Calculated properties

| Crystal | Space group | Functional | Result |
|---|---|---|---|
| terbium chromium carbide Tb2Cr2C3 | C2/m | r2SCAN meta-GGA | field gradient Vzz (Cr) 1.15 ×10²¹ V/m²; field gradient's asymmetry (Cr) 0.44; quadrupole coupling size (Cr) 4.18 MHz; highest NQR line (Cr) 2.16 MHz |
| Nb-Cr-Fe compound NbCrFe | Imma | r2SCAN meta-GGA | field gradient Vzz (Nb) -0.96 ×10²¹ V/m²; field gradient's asymmetry (Nb) 0.46; quadrupole coupling size (Nb) 7.44 MHz; highest NQR line (Nb) 1.22 MHz; field gradient Vzz (Cr) -2.34 ×10²¹ V/m²; field gradient's asymmetry (Cr) 0.20 |